Calculations on NiMn₄Sb₂ [I4/mcm, #140] with r2SCAN meta-GGA yield a net magnetic moment of 16.00 μB per formula unit. With r2SCAN+D3(BJ), we obtain for copper metasilicate [Pmma, #51] (remark: not the ground state) a total magnetic moment of 1.0 μB per formula unit. Calculations on BiY₃O₄I₄ [P4mm, #99] with r2SCAN+rVV10 yield a total spin moment per formula unit of 0.00 μB. Calculations on Co₃Ti₂Si [P6₃/mmc, #194] with r2SCAN meta-GGA yield a net magnetic moment of 0.15 μB per formula unit. With r2SCAN+rVV10, we obtain for Zr₃Sc₂O₄N₂I₄ [P3̄m1, #164] a magnetic moment of 0.00 μB per formula unit. With r2SCAN meta-GGA, we obtain for Zn₉Mg₃₄Nd₃Ca₉Li₃ [R3m, #160] (remark: 4f moments left out; the magnetic order is undecided) a total spin moment of 0.86 μB per formula unit. With HSE06 hybrid DFT, we obtain for RuNa₃H₇ [P4₂/mnm, #136] a magnetic moment of 0.00 μB per formula unit. Calculations on rutile germanium dioxide [P4₂/mnm, #136] with r2SCAN meta-GGA yield a magnetic moment per formula unit of 0.00 μB. Calculations on LiCaF3 [C2221] with r2SCAN0 yield a magnetic moment of 0.00 μB per formula unit. Calculations on Ni₄PdAuMn₂ [Pmmm, #47] with DFT-LDA (remark: another spin order may be lower) yield a magnetic moment of 9.21 μB per formula unit. With r2SCAN meta-GGA, we obtain for Th2Co2In [Cmmm] a magnetic moment of 0.00 μB per formula unit. Calculations on cesium lead fluoride [P1, #1] with r2SCAN+rVV10 yield a magnetic moment of 0.00 μB per formula unit. Calculations on LiMgPtP [F-43m] with r2SCAN meta-GGA yield a net magnetic moment of 0.00 μB/formula unit. Calculations on Fr₂Te [Fm3̄m, #225] with r2SCAN meta-GGA yield a magnetic moment of 0.00 μB per formula unit. With r2SCAN meta-GGA, we obtain for FeAc₂NaSe₆ [Fm3̄m, #225] (remark: another spin order may be lower) a net moment of 3.12 μB/formula unit. Calculations on Ag₄PdRh [Pmmm, #47] with optB86b-vdW (remark: another spin order may be lower) yield a net moment per formula unit of 0.53 μB. Calculations on TaURb₃O₇ [Cmcm, #63] with r2SCAN meta-GGA yield a net magnetic moment of 0.00 μB/formula unit. With r2SCAN meta-GGA, we obtain for V₂YLiO₆ [P4₂/nmc, #137] (remark: the magnetic order is undecided) a total magnetic moment per formula unit of 2.0 μB. With r2SCAN meta-GGA, we obtain for KSr₃Ge₂Ta₂O₁₂ [Pn3̄m, #224] (remark: the magnetic order is undecided) a magnetic moment of 1.0 μB per formula unit. With r2SCAN meta-GGA, we obtain for In₃TiSc₁₂ [P4/mmm, #123] a total spin moment per formula unit of 3.26 μB. With DFT (PBEsol), we obtain for L12 Ni3Pt [Pm-3m] a total spin moment of 2.32 μB per formula unit. With r2SCAN+rVV10, we obtain for HfBiYO₅ [P2₁2₁2₁, #19] a net magnetic moment of 0.00 μB per formula unit. Calculations on rutile FeF2 [P42/mnm] with vdW-DF-cx (remark: in its own antiferromagnetic order) yield a magnetic moment per formula unit of 0.00 μB. Calculations on Ti₃La₅O₁₂ [P2₁/c, #14] with r2SCAN+U (remark: the magnetic order is undecided) yield a net moment per formula unit of 1.0 μB. Calculations on Sr3Ga2O6 [R-3c] with HSE06 hybrid DFT yield a magnetic moment of 0.00 μB per formula unit. Calculations on Ba₂SiSe₂S₂ [P2₁/m, #11] with r2SCAN meta-GGA yield a net magnetic moment of 0.00 μB/formula unit. Calculations on ZrTiAs2 [P63mc] with r2SCAN meta-GGA yield a magnetic moment per formula unit of 0.00 μB. Calculations on AuLuSi [F4̄3m, #216] with r2SCAN meta-GGA yield a net moment of 0.00 μB/formula unit. With r2SCAN+rVV10, we obtain for K₂GeSe₄ [P2₁/c, #14] a total magnetic moment of 0.00 μB per formula unit. Calculations on Nb₄C₃ [Pm3̄m, #221] with r2SCAN meta-GGA yield a total magnetic moment per formula unit of 0.00 μB. Calculations on LaNbC2 [Pnma] with r2SCAN meta-GGA yield a total magnetic moment per formula unit of 0.00 μB. Calculations on Hf5Ti2C [P-3m1] with r2SCAN meta-GGA yield a total spin moment per formula unit of 0.00 μB.